DFT results

When ordered ZnTe$_{0.5}$S$_{0.5}$ [P$\bar{4}$m2] is calculated with harmonic phonons in HSE06 (as a correction to r2SCAN's), the vibrational entropy at 298 K (HSE06) is 71.4 J/(mol K), the heat capacity at 298 K in the harmonic approximation (HSE06) is 47.0 J/(mol K), the HSE06 ratio of the top to the bottom of the first phonon gap (1 if gapless) is 1.15, the highest zone-centre mode wavenumber from HSE06 neglecting LO/TO splitting is 260 1/cm, the HSE06 imaginary soft-mode frequency (most negative value, 0 if none) is 0 1/cm and the lowest HSE06 optical phonon frequency at Γ (negative if imaginary) is 72 1/cm.
We ran r2SCAN meta-GGA on CaSc$_2$Ga$_6$ [P6/mmm] and found that its energy above the convex hull is 59 meV per atom, its cohesive energy E$_c$ is 3.58 eV per atom, its electronic density of states at the Fermi level N(E$_F$) is 0.40 per eV per atom, its bare electronic specific heat coefficient γ is 8.55 mJ/(mol K²) and its mass per unit volume is 5.41 g/cm³.
When AgCuS$_4$ [P2/c] is calculated with r2SCAN meta-GGA, the energy above the convex hull is 57 meV per atom, the cohesive energy E$_c$ is 3.18 eV per atom, the electronic density of states at the Fermi level N(E$_F$) is 0.05 per eV per atom, the bare electronic specific heat coefficient γ is 0.66 mJ/(mol K²) and the mass per unit volume is 4.27 g/cm³.
When Y2ScMg [P4/mmm] is calculated with r2SCAN meta-GGA, the energy above the convex hull is 44 meV per atom, the cohesive energy E$_c$ is 3.51 eV per atom, the electronic density of states at the Fermi level N(E$_F$) is 0.87 per eV per atom, the bare electronic specific heat coefficient γ is 8.24 mJ/(mol K²) and the mass per unit volume is 3.59 g/cm³.
We ran r2SCAN meta-GGA on ordered MgGa$_{1.5}$Al$_{1.5}$ [Pmmm] and found that its energy above the convex hull is 85 meV per atom, its cohesive energy E$_c$ is 2.85 eV per atom, its electronic density of states at the Fermi level N(E$_F$) is 0.34 per eV per atom, its bare electronic specific heat coefficient γ is 3.20 mJ/(mol K²) and its mass per unit volume is 4.05 g/cm³.
We ran r2SCAN, quasi-harmonic to first order, at constant pressure, with the electrons' part, if any on RhBO3 [R-3c] and found that its heat capacity at constant pressure at 300 K (r2SCAN) is 74.0 J/(mol K).
When Zn$_2$SiS$_4$ [I$\bar{4}$2m] is calculated with r2SCAN meta-GGA, the heat capacity C$_v$ at 50 K is 35.7 J/(mol K), the heat capacity C$_v$ at 100 K is 79.8 J/(mol K), the heat capacity C$_v$ at 200 K is 130.2 J/(mol K), the heat capacity C$_v$ at 298 K is 150.5 J/(mol K), the heat capacity C$_v$ at 600 K is 168.0 J/(mol K) and the heat capacity C$_v$ at 1000 K is 172.2 J/(mol K).
We ran r2SCAN, harmonic, at constant volume on La$_7$Ag$_8$IrO$_{16}$ [R$\bar{3}$m] and found that its isochoric heat capacity at 298 K from r2SCAN harmonic lattice dynamics is 685 J/(mol K).